Q: What does r2SCAN give for a single titanium impurity atom in inverse Heusler Fe$_{2}$CoGe (remark: it replaces Fe; with a chemical potential of -0.1 eV for the replaced atom)?
A: The heat of solution ΔH$_{sol}$ from the pure element is -0.81 eV.

Q: What does r2SCAN+U give for TlIn$_{2}$NpI$_{6}$ in R3, No. 146?
A: The calculated energy band gap is 2.28 eV.

Task: estimate the r2SCAN+U result for NiPd$_{2}$O$_{2}$(SeO$_{4}$) in C2/c, No. 15.
Answer: shear modulus G 69.4 GPa, Young's modulus E 179 GPa, Poisson's ratio σ 0.29, mass density 6.53 g/cm3, bulk modulus B 142 GPa and universal anisotropy index A^U 0.98

Task: estimate the r2SCAN result for ScPt$_{3}$Ga$_{2}$ in P6$_{3}$/mmc, No. 194.
Answer: reflectivity at 450 nm 43 %, reflectivity at 550 nm 39 %, reflectivity at 633 nm 46 % and reflectivity at 650 nm 48 %

Task: estimate the r2SCAN result for Ca$_{3}$Ga$_{2}$Sn$_{2}$ in C2/m, No. 12.
Answer: D(E$_{F}$) 0.30 per eV per atom

Q: What does r2SCAN+rVV10 give for Hg$_{3}$ZnS$_{4}$ in P$\bar{4}$3m, No. 215?
A: The energy above the ground-state hull is 42 meV atom⁻¹, the crystal binding energy relative to isolated atoms is 2.41 eV per atom, the mass density is 6.92 g/cm3 and the formation energy with SOC is -0.393 eV per atom.

Task: estimate the r2SCAN result for NaInAs$_{2}$O$_{7}$ in C2/c, No. 15.
Answer: ΔE$_{f}$ -1.65 eV per atom

Q: What does PET-OMAD-S (machine-learned potential) give for AgSi$_{2}$As$_{3}$ in Cc, No. 9?
A: The ΔE$_{f}$ is 0.03 eV per atom.